Calculations on AuCu3-type ScIn$_{3}$ [Pm$\bar{3}$m] with GGA-PBEsol yield a lowest optical phonon at the zone centre (negative if imaginary) of 90.00 cm⁻¹, a mean linear thermal expansion coefficient at 300 K of 18.81 10⁻⁶/K, a mean Grüneisen parameter at 300 K of 2.009, a heat capacity at constant pressure at 300 K of 101.60 J/(mol K) and an entropy at 298.15 K of 169.68 J/(mol K).